Simulation summary

Crystal & Symmetry & Method & net spin moment [μB/atom] \\
\hline
orthorhombic MgPtMnO$_4$ & Imma & PBEsol & 0.43 \\